Calculated properties

We ran r²SCAN, of the electrons alone, at long wavelengths on β-vanadium pentoxide in P2₁/m, No. 11 and found that its birefringence is 0.634 and its refractive index is 2.472. As measured, V2O5 (Pmmn) has a refractive index of 2.42.